First-principles data

| compound | space group | theory | dimensionless Fröhlich hole–LO-phonon coupling strength | Fröhlich α for electrons |
|---|---|---|---|---|
| ceria (CeO2) | - | r2SCAN meta-GGA | 1.9 | 3.6 |
| rhombohedral AlCdAsSe | R3m | r2SCAN meta-GGA | 0.58 | 0.27 |
| wurtzite-stannite HgCu2GeS4 | Pmn21 | r2SCAN meta-GGA | 0.68 | 0.26 |
| cubic magnesium oxide (MgO) | Fm-3m | r2SCAN meta-GGA | 4.0 | 1.7 |
| monoclinic barium palladium sulfide (BaPd2S4) | P21/m | r2SCAN meta-GGA | 1.6 | 1.3 |